crystal	symmetry	case	functional	remark	result
TiPt2Cu	Pmmn	-	r²SCAN	-	size of the Cu NMR quadrupolar coupling C_Q 16.7 MHz; max. NQR freq. (Cu) 8.38 MHz
C₆H₄BrCu₂N₅	Cc	n-type carriers	r²SCAN+SOC	The undoped crystal's own electrons and holes change the coefficient by 10 μV/K or more up to 10¹⁸ per cm³ at 900 K, and the second set's often at heavier doping and lower temperature too. Those values hang on the gap, and on giving electrons and holes the same relaxation time. r2SCAN usually makes a gap too narrow; The electrons are so heavy that they may hop rather than move in bands, which the calculation assumes	Seebeck coefficient (1e+18 cm⁻³ doping, 600 K) -772 uV/K; Seebeck coefficient (1e+19 cm⁻³ doping, 600 K) -574 uV/K; Seebeck coefficient (1e+20 cm⁻³ doping, 600 K) -375 uV/K; Seebeck coefficient (1e+21 cm⁻³ doping, 600 K) -176 uV/K
Ba2HoCu3O7	Pmmm	-	r²SCAN	metallic, and in good metals electrons carry most of the heat	Pugh's ductility index (B/G) 1.94; P-wave velocity V_P 5.47 km s⁻¹; transverse acoustic velocity 3.02 km s⁻¹; mean sound velocity v_m 3.37 km s⁻¹; Debye temperature 425 K; minimum lattice thermal conductivity 1.1 W/m-K
Al₅C₃N(0001)/Ta₃N₅(110) stack	-	-	r²SCAN+rVV10	-	interfacial work of separation 1.81 J/m2; shortest distance across the interface 1.88 Å; interface dipole potential step ΔV -0.986 eV
AlHf₄Si	I422	-	r²SCAN	-	interband ε_2 at 0.5 eV 65; interband ε_2 at 0.75 eV 30; interband ε_2 at 1 eV 28; interband ε_2 at 1.25 eV 23; interband ε_2 at 1.5 eV 18; interband ε_2 at 2 eV 16
Zn₂GeSiN₄	I4̄2m	-	PBEsol	-	calculated largest energy gap near the Fermi level 1.768 eV; calculated occupied-unoccupied gap 1.768 eV
Pb₁₆O₁₅S	P1	treated as non-magnetic	HSE06+D3	-	volume per atom 19.7 Å³ per atom
CaBa₂SeO₆	Fm3̄m	-	r²SCAN	-	rms vibrational amplitude of barium along a single axis at T = 298 K 0.075 Å; rms vibrational amplitude of calcium along a single axis at T = 298 K 0.068 Å; rms vibrational amplitude of selenium along a single axis at T = 298 K 0.054 Å; rms vibrational amplitude of oxygen along a single axis at T = 298 K 0.084 Å
Sn₃Rh₄ScLa₂	P4̄m2	-	r²SCAN	-	CIE L* 75; a* -1; CIELAB b* -1; chroma C* 1
GaZr₅	Cmmm	(110) facet, outermost layer half a plane of Zr, subsurface Zr and Zr	r²SCAN	-	workfunction 3.37 eV
CaO₃	Aea2	-	r²SCAN+SOC	-	valence-band spin splitting 0.00 meV; conduction-band spin splitting Δ_c 0.00 meV
FeLaBa₂O₆	Fm3̄m	-	r²SCAN+U	-	Pugh's ductility index (B/G) 2.21; P-wave velocity V_P 5.76 km s⁻¹; transverse acoustic velocity 3.06 km s⁻¹; mean sound velocity v_m 3.42 km s⁻¹; Debye temperature 414 K; minimum lattice thermal conductivity 1.1 W/m-K
GaAu₂MgBa	I4̄m2	(100) facet, thickness t = 6.6 Å	r²SCAN+SOC	doubtful	electronic DOS in a window of about ±0.2 eV centered on the Fermi energy 0.448 states/eV per atom
BaGeB₂S₆	P1	n-type carriers	HSE06+SOC	-	Seebeck coefficient (1e+18 cm⁻³ doping, 300 K) -598 uV/K; Seebeck coefficient (1e+19 cm⁻³ doping, 300 K) -400 uV/K; Seebeck coefficient (1e+20 cm⁻³ doping, 300 K) -209 uV/K; Seebeck coefficient (1e+21 cm⁻³ doping, 300 K) -70 uV/K
indium sesquitelluride	I4₁md	holes	r²SCAN+SOC	-	maximum PF/τ at 300 K 4.2 ×10¹⁰ W/(m K² s); maximum PF/τ at 600 K 13 ×10¹⁰ W/(m K² s); maximum PF/τ at 900 K 21 ×10¹⁰ W/(m K² s)
Ni₉WGe₂	P4/mmm	-	r²SCAN	-	enthalpy of formation -0.15 eV per atom
InAgPdTi	F4̄3m	-	r²SCAN	-	400–700 nm absorption cross section per volume of a sphere in water in the small-particle limit 12 μm²/μm³; 700–1350 nm absorption cross section per volume of a sphere in water in the small-particle limit 6.7 μm²/μm³
lithium metavanadate	P1̄	-	r²SCAN	-	enthalpy of formation -2.53 eV per atom
GaIn₇P₈	F4̄3m	Mg_{Ga} center, under the most favorable growth conditions for the defect	r²SCAN+rVV10 with HSE06 band edges	-	E_form at the VBM (q = 0) 0.80 eV; E_form at the VBM (q = -1) 0.85 eV
Zn2(SO3)(SO4)	P-1	-	r²SCAN	-	phonon contribution to the Helmholtz free energy (T = 50 K) 83 meV per atom; phonon contribution to the Helmholtz free energy (T = 100 K) 81 meV per atom; phonon contribution to the Helmholtz free energy (T = 200 K) 71 meV per atom; phonon contribution to the Helmholtz free energy (T = 298 K) 55 meV per atom; phonon contribution to the Helmholtz free energy (T = 600 K) -29 meV per atom; phonon contribution to the Helmholtz free energy (T = 1000 K) -192 meV per atom
CuRh₂CoLa₈	P2/m	-	r²SCAN	-	per-atom electron population of the occupied La(5d) states 2.2; mean energy of the filled lanthanum 5d states measured from the Fermi level -1.59 eV; per-atom electron population of the occupied La(4f) states 0.2; mean energy of the filled lanthanum 4f states measured from the Fermi level -1.78 eV; per-atom electron population of the occupied Co(3d) states 7.9; mean energy of the filled cobalt 3d states measured from the Fermi level -1.76 eV
AuI5	C2/c	-	r²SCAN+rVV10	-	enthalpy of formation -0.03 eV per atom
CdSiSb₂	I4̄2d	Pm_{Cd} center, under the most favorable growth conditions for the defect	r²SCAN+rVV10 with HSE06 band edges	further charges may be stable	formation energy with the Fermi level at midgap 2.38 eV
W₂Gd₂O₇	I4₁/a	-	r²SCAN+U	-	slope of E_g versus pressure -11.1 meV/GPa; calculated volumetric deformation potential of the energy gap 2.21 eV; calculated derivative of the smallest direct gap with respect to ln V 1.53 eV; slope of ln(magnetic moment) vs. ln(volume) 0.03; bulk modulus (K) 199 GPa